DFT results

Compound  Space group  System  Theory  Result
Mg5Rh6Cu  C2/m  -  r²SCAN  electronic DOS in a window of about ±0.4 eV centered on the Fermi energy 0.809 states/eV per atom
Ru<sub>3</sub>Ba<sub>4</sub>O<sub>10</sub>  Cmce, no. 64  Ru-site Fe (site 1 of 2), sublattice concentration 1/6  r²SCAN  electronic DOS in a window of about ±0.4 eV centered on the Fermi energy 0.248 states/eV per atom; spin polarization P close to the Fermi level -73.28 %; net spin magnetisation per cell 10 Bohr magnetons; maximum site-projected spin moment 1.378 Bohr magnetons
AsTe<sub>2</sub>  P2<sub>1</sub>, no. 4  -  rev-vdW-DF2  electronic DOS in a window of about ±0.4 eV centered on the Fermi energy 0.264 states/eV per atom
Sn<sub>4</sub>AuNi<sub>2</sub>  R-3m, no. 166  neutral interstitial Ni, 28-atom simulation cell  SCAN  electronic DOS in a window of about ±0.4 eV centered on the Fermi energy 0.351 states/eV per atom